Calculated properties

compound  space group  functional  remark  result
K6O2S  P-31m  r2SCAN  -  unit cell volume (Z = 1) 275.9 Å³
FeCoNi  P3m1, no. 156  MEAM (force field)  -  unit cell volume (Z = 1) 33.89 Å³
AlB2-type MoB2  -  optB88-vdW  -  unit-cell volume (Z = 1) 26.78 Å³; volume per atom 8.927 Å³
Cr3Al4Ga4  Cm, no. 8  PET-OMat-S (machine-learned potential)  -  volume of the unit cell (Z = 2) 311.7 Å³
Ti6GaSi  Pm-3, no. 200  HSE06  -  unit cell volume (8 atoms) 126.6 Å³
Mn3TeO6  R-3, no. 148  PBE  not the ground state  unit cell volume (hexagonal axes) 750.6 Å³; number of formula units Z 6
FeCo2Ni  P-6m2, no. 187  PBEsol  -  cell volume 42.33 Å³; number of atoms in the cell 4; volume per atom 10.58 Å³
CaMg3AlO4N  R3m, no. 160  r2SCAN  -  unit cell volume (hexagonal axes, Z = 3) 299.1 Å³
double perovskite Cs2CuInBr6  -  PBE  -  conventional cell volume (Z = 4) 1310 Å³
Ag8Tl  I4/mmm, no. 139  GFN1-xTB (tight binding)  -  unit-cell volume (Z = 2) 354.1 Å³
BiTh2N2  I4/mmm, no. 139  r2SCAN  -  unit cell volume (Z = 2) 234.6 Å³
CaMg4Hg3Si8P16  I-4, no. 82  r2SCANh  -  unit cell volume 1359 Å³; number of atoms in the cell 64
LaCo4Ni  Cmmm  MACE-MPA-0 (machine-learned potential)  -  unit-cell volume 175.0 Å³; number of formula units Z 2
CuSn2Bi3  P-3, no. 147  r2SCAN+rVV10  -  volume of the unit cell (78 atoms) 2410 Å³; volume per atom 30.90 Å³
BiTeCl  P6_3mc, no. 186  r2SCAN  -  cell volume V 207.6 Å³; number of formula units Z 2; volume per atom 34.60 Å³
Na2TeCl2Br4  I4/m, no. 87  HSE06  doubtful: it relaxed to a cell whose proportions differ from the given one's by over 8%  cell volume V 584.3 Å³; number of formula units Z 2
Rb2LiAgThO4  Cm, no. 8  r2SCAN+D4  -  unit cell volume 314.9 Å³; number of formula units Z 2
Sc2Cr4Si3C3  C2/c, no. 15  r2SCAN  -  unit cell volume (Z = 4) 568.8 Å³
I-Cu2MoS4  -  r2SCAN+D4  -  unit cell volume (14 atoms) 292.7 Å³
Y3Pt2In3  P-62m  r2SCAN  -  conventional cell volume 186.4 Å³; number of formula units Z 1
C6Al2Cl10N2S4  P-1  HSE06+D3  -  volume of the conventional unit cell 553.4 Å³; number of atoms in the cell 24
AgSbHF5  I4mm, no. 107  PBEsol  -  cell volume (16 atoms) 285.7 Å³
Ag2ZnCl4  I-4, no. 82  r2SCAN  -  unit cell volume (14 atoms) 357.8 Å³
WAlS4  P21/c  AM05  -  cell volume 213.4 Å³; number of atoms in the cell 12
θ-Al2O3  C2/m  r2SCAN  -  volume of the unit cell (20 atoms) 187.4 Å³; volume per atom 9.370 Å³
CdZnAsBr  R3m  r2SCAN+rVV10  -  unit cell volume (hexagonal axes) 323.6 Å³; number of atoms in the cell 12
BiKrF7  P2_1/c, no. 14  r2SCAN+rVV10  -  cell volume 585.7 Å³; number of atoms in the cell 36
NiLuZn  P-62m, no. 189  PBEsol  -  volume of the unit cell 146.9 Å³; number of formula units Z 3
Dy9Nb4Ni  P63/mmc  PBE  -  cell volume 720.4 Å³; number of formula units Z 2
ordered CaMg1.5Zn0.5  R-3m, no. 166  PBEsol  -  unit-cell volume (hexagonal axes, 18 atoms) 454.7 Å³
ScHf3N4  Cmmm, no. 65  PET-OMat-S (machine-learned potential)  -  cell volume V 185.6 Å³; number of formula units Z 2
TiCuZnGe  Pmmm, no. 47  r2SCAN  -  unit cell volume (4 atoms) 56.36 Å³